First-principles data

PBEsol predicts that Zn7MgS8 (Pm, #6) has a unit-cell volume (16 atoms) of 314.7 Å³.

vdW-DF-C09 predicts that Hf2Ni (Fm-3m, #225) has a unit-cell volume (12 atoms) of 230.2 Å³.

r2SCAN+SOC predicts that TiRuRhZn (F-43m) has a unit cell volume (16 atoms) of 221.6 Å³.

PET-MAD-S 1.6 (machine-learned potential) predicts that Pb2HgMgP4 (I-4, #82) has a cell volume of 428.7 Å³ and a number of formula units Z of 2.

r2SCAN predicts that Ni3MnCa2As4 (P-4m2, #115) has a unit cell volume (Z = 1) of 168.6 Å³.

SOGGA predicts that Pt3Pd3W2 (C222, #21) has a cell volume of 234.0 Å³ and a number of atoms in the cell of 16.

revTPSS gives Zn2ZrMg (Fm-3m, #225) a unit cell volume (Z = 4) of 268.4 Å³.

MACE-MPA-0 (machine-learned potential) gives Zn3Hg2S3Te2 (R3m, #160) a volume of the unit cell (hexagonal axes) of 802.5 Å³ and a number of atoms in the cell of 30.

SevenNet-0 (machine-learned potential) gives TiHf2O6 (P-3m1, #164) a cell volume V (9 atoms) of 93.69 Å³.

MACE-MPA-0 (machine-learned potential) gives cobalt metal (Fm-3m, #225) a unit cell volume of 43.60 Å³ and a number of atoms in the cell of 4.

r2SCAN gives caesium tetrachlorogallate (Pnma, #62) a unit-cell volume (Z = 4) of 798.2 Å³.

BLYP gives Mg4CdS5 (R3m, #160) a cell volume V (hexagonal axes) of 732.7 Å³ and a number of formula units Z of 3.

PBEsol predicts that Sc2ZnTe5 (P3m1, #156) has a unit cell volume (8 atoms) of 229.5 Å³.

PBEsol predicts that Al2PtRh (P4/mmm, #123) has a unit-cell volume of 55.32 Å³ and a number of formula units Z of 1.

rev-vdW-DF2 gives SmCsGeSe4 (P2_12_12_1, #19) a conventional cell volume of 872.2 Å³, a number of formula units Z of 4 and a volume per atom of 31.15 Å³.

r2SCAN-L predicts that SnAgLa2 (Fm-3m, #225) has a unit cell volume of 473.4 Å³, a number of atoms in the cell of 16 and a volume per atom of 29.59 Å³.

r2SCAN gives ScKHBP2O9 (P-1, #2) a cell volume (30 atoms) of 359.7 Å³.

HSE06 predicts that AuNi3 (P6_3/mmc, #194) (remark: doubtful) has a volume of the unit cell (Z = 2) of 107.1 Å³ and a volume per atom of 13.39 Å³.

PBEsol gives SnAu (Fddd, #70) a unit cell volume of 700.7 Å³ and a number of atoms in the cell of 32.

r2SCAN gives AuNb6Ta (Amm2, #38) a unit cell volume (Z = 2) of 286.0 Å³.

OFR2 predicts that Ti2N2O (I4/mmm, #139) has a conventional cell volume (10 atoms) of 140.4 Å³.

BEEF-vdW gives ZnPt2ScBa (I-4m2, #119) a volume of the unit cell of 232.5 Å³ and a number of formula units Z of 2.

r2SCAN+U predicts that Pd2NiRb3F9 (P-3m1, #164) has a volume of the unit cell of 225.8 Å³ and a number of formula units Z of 1.

PBEsol predicts that Rh3Sn (I4/mmm) has a conventional cell volume (8 atoms) of 119.0 Å³.

LAK predicts that CsInBr2 (R-3m) has a unit-cell volume (hexagonal axes, 12 atoms) of 524.0 Å³ and a volume per atom of 43.67 Å³.

PET-OMat-S (machine-learned potential) predicts that InGeBi (Cm, #8) has a cell volume V of 332.9 Å³, a number of formula units Z of 4 and a volume per atom of 27.74 Å³.

r2SCAN+rVV10 gives Hg2TlRbBr8 (P-1, #2) a volume of the unit cell (12 atoms) of 407.6 Å³ and a volume per atom of 33.97 Å³.

r2SCAN predicts that Zn2Ca2BaGe2 (R-3m, #166) has a unit-cell volume (hexagonal axes, 21 atoms) of 525.4 Å³ and a volume per atom of 25.02 Å³.

LDA gives In3YN4 (Pm-3m, #221) a unit cell volume of 101.9 Å³ and a number of formula units Z of 1.

LAK predicts that Zr5C2N3 (R-3m, #166) has a unit cell volume (hexagonal axes) of 383.8 Å³, a number of formula units Z of 3 and a volume per atom of 12.79 Å³.

EAM (force field) predicts that Pd3Co3Fe (Imm2, #44) has a unit cell volume of 181.3 Å³, a number of formula units Z of 2 and a volume per atom of 12.95 Å³.

r2SCAN gives Ti3Ta3Sn2 (R32) a conventional cell volume (hexagonal axes, Z = 3) of 437.0 Å³.